Simulation summary

hybrid DFT (HSE06) run on CaLa2SiN in P4/mmm finished: cell volume (Z = 1) = 120.2 Å³
r2SCAN+D3(BJ)-ATM run on Zn3CdSeS2Te in Cm, #8 finished: cell volume = 378.5 Å³, number of atoms in the cell = 16, volume per atom = 23.66 Å³
PET-OMAD-S (machine-learned potential) run on InGa5P2As4 in Pm finished: cell volume = 272.0 Å³, number of atoms in the cell = 12
WC run on TiSiC2 in P3m1, #156 finished: cell volume = 46.73 Å³, number of atoms in the cell = 4, volume per atom = 11.68 Å³